| compound | symmetry | method | remark | result |
|---|---|---|---|---|
| AIS (AgInS2) | R-3m | SevenNet-l3i5 (machine-learned potential) | - | volume of the unit cell (hexagonal axes) 244.2 Å³; number of formula units Z 3 |
| BaRu2BP | I4mm | DFT (PBEsol) | - | unit cell volume (Z = 2) 182.3 Å³ |
| NbIrCuAl5 intermetallic | P3m1 | DFT (r2SCAN) | - | unit-cell volume (Z = 1) 124.2 Å³ |
| Ca3La2Ag3CrF18 | P1 | DFT (r2SCAN) | - | unit cell volume 361.3 Å³; number of atoms in the cell 27 |
| NaLiCr2F8 | Immm | DFT (PBEsol) | - | volume of the conventional unit cell 284.0 Å³; number of formula units Z 2 |
| lead bismuth copper telluride (PbBiCuTe3) | Pnma | hybrid DFT (HSE06) | - | cell volume 738.5 Å³; number of formula units Z 4 |
| ScAlO3 | C2/c | DFT (PBEsol) | - | cell volume 189.0 Å³; number of formula units Z 4; volume per atom 9.450 Å³ |
| SnHfS3Te | P3m1 | rev-vdW-DF2 | - | unit cell volume 150.4 Å³; number of formula units Z 1; volume per atom 25.06 Å³ |
| lithium copper silver chloride (LiCuAg2Cl4) | I-42m | SOGGA | - | unit cell volume 350.1 Å³; number of formula units Z 2 |
| MgRu2CoC | P4/mmm | DFT (LDA) | - | conventional cell volume 59.39 Å³; number of atoms in the cell 5 |
| ErCu4Al intermetallic | P-6m2 | DFT (r2SCAN) | - | unit cell volume 89.70 Å³; number of formula units Z 1; volume per atom 14.95 Å³ |
| silver tetrachlorogallate (AgGaCl4) | I-4 | HSEsol | - | unit-cell volume 345.7 Å³; number of atoms in the cell 12; volume per atom 28.81 Å³ |
| thallium tin chromium fluoride (TlSnCrF7) | Cmcm | PBE+U | - | volume of the conventional unit cell (Z = 4) 634.0 Å³ |
| mercurous sulphate (Hg2SO4) | C2/c | r2SCAN+rVV10 | - | unit cell volume 484.1 Å³; number of atoms in the cell 28 |
| calcium magnesium sulfide (Ca2MgS3) | P-3m1 | DFT (PBEsol) | - | cell volume V (6 atoms) 123.7 Å³ |
| beryllium carbide (Be2C3) | Pnnm | MACE-MPA-0+D3(BJ) (machine-learned potential) | doubtful: it relaxed to a cell whose proportions differ from the given one's by over 8% | unit cell volume (Z = 2) 79.70 Å³ |
| MoAl3 intermetallic | P4/mmm | r2SCAN+SOC | - | cell volume V 62.13 Å³; number of formula units Z 1; volume per atom 15.53 Å³ |
| Au | Fm-3m | TPSS | - | conventional cell volume (4 atoms) 69.83 Å³ |
| ordered Mg2Si0.5Ge0.5 | R-3m | DFT (LDA) | - | conventional cell volume (hexagonal axes, 18 atoms) 378.5 Å³; volume per atom 21.03 Å³ |
| InGa2BSb4 | Pm | hybrid DFT (HSE06) | - | unit cell volume 219.0 Å³; number of formula units Z 1 |
| ordered In0.5Al0.5Te | I4/mcm | r2SCAN+rVV10 | - | unit-cell volume 484.8 Å³; number of atoms in the cell 16 |
| TiMo7(P2O7)8 | P-1 | r2SCAN+U | - | unit cell volume 1036 Å³; number of formula units Z 1 |
| Li3LaBi2 intermetallic | P-3m1 | SevenNet-l3i5 (machine-learned potential) | - | volume of the unit cell (6 atoms) 148.3 Å³ |
| TiHfSi | P63/mmc | WC | - | unit-cell volume 98.36 Å³; number of formula units Z 2 |